{"formula": "beta-NiZn", "sg": "Pm-3m", "xc": "r2SCAN with spin–orbit coupling", "spin magnetisation [T]": 0.09}
{"formula": "orthorhombic CuP3O9", "sg": "P212121", "xc": "r2SCAN shifted to the HSE06 gap", "refractive index at long wavelengths": 1.89, "electronic permittivity": 3.56, "refractive index at 589 nm": 2.11, "birefringence at long wavelengths": 0.008, "birefringence at 589 nm": 0.028, "onset of direct absorption at 1 per μm [eV]": 2.32}
{"formula": "monoclinic Mo2Pd8Cu intermetallic", "sg": "C2/m", "xc": "r2SCAN meta-GGA", "energy of formation [eV/atom]": -0.1}
{"formula": "tetragonal CaCo2Sn2 intermetallic", "sg": "I4/mmm", "xc": "HSE06 hybrid DFT", "theoretical band gap [eV]": 0.0}
{"formula": "tetragonal CuIn5Se4S4", "sg": "P-42m", "case": "at 600 K", "xc": "r2SCAN+rVV10", "frequency below which heat is carried (50%) [cm-1]": 31, "frequency below which heat is carried (90%) [cm-1]": 67}
{"formula": "orthorhombic lithium iron nitride LiFeN", "sg": "Pnma", "xc": "r2SCAN with spin–orbit coupling", "magnetic anisotropy constant [MJ/m³]": 0.53, "magnetic anisotropy energy [meV per magnetic atom]": 0.11}
{"formula": "tetragonal NiPdIn4 intermetallic", "sg": "P4/mmm", "xc": "PBEsol+DMFT", "largest lasting moment of a d shell in the paramagnet [μB]": 0.047, "largest instantaneous moment of a d shell [μB]": 0.948, "mass enhancement of the quasiparticles": 1.081}
{"formula": "orthorhombic cesium erbium zinc selenide CsErZnSe3", "sg": "Cmcm", "xc": "DFT-LDA", "energy of formation [eV/atom]": -1.4}
{"formula": "monoclinic rubidium lithium protactinium bromide RbLi2PaBr8", "sg": "C2/m", "xc": "r2SCAN+rVV10", "theoretical band gap [eV]": 1.4}
{"formula": "CaMg3SiN4", "sg": "I41/a", "case": "(110) surface, ending in Ca over Ca and N", "xc": "r2SCAN meta-GGA", "surface energy [J/m2]": 1.6}
{"formula": "tetragonal strontium mercury fluoride SrHg2F8", "sg": "I-4", "case": "temperature: 300", "xc": "Boltzmann equation in r2SCAN", "remark": "without scattering by spins", "mean lattice thermal conductivity in r2SCAN at 300 K [W/(m K)]": 0.577, "lattice thermal conductivity in its worst direction at 300 K by the Boltzmann equation in r2SCAN [W/(m K)]": 0.49, "ratio of the best direction's lattice thermal conductivity to the worst's at 300 K by the Boltzmann equation in r2SCAN": 1.26}
{"formula": "monoclinic Hf2PtS3Se3", "sg": "Cm", "xc": "r2SCAN+rVV10", "energy of formation [eV/atom]": -1.2}
{"formula": "orthorhombic barium titanium oxide Ba3Ti2O7", "sg": "Fmm2", "xc": "HSE06 hybrid DFT", "electronic permittivity": 4.49, "refractive index": 2.12, "birefringence": 0.040, "reflectance below the gap": 0.129, "electronic polarisability [Å³ per formula unit]": 22.2}
{"formula": "monoclinic Pu2NBr3", "sg": "C2/m", "xc": "r2SCAN+rVV10", "energy above hull [meV/atom]": 0.0, "cohesive energy [eV/atom]": 4.65, "density [g/cm³]": 7.88, "formation energy with spin-orbit coupling [eV/atom]": -1.851}
{"formula": "monoclinic K2LiBO3", "sg": "C2", "xc": "r2SCAN meta-GGA", "quadrupole coupling size (B) [MHz]": 2.54, "highest NQR line (B) [MHz]": 1.28}
{"formula": "orthorhombic NaCdAsO4", "sg": "Pnma", "xc": "HSE06 hybrid DFT", "theoretical least direct gap [eV]": 4.06}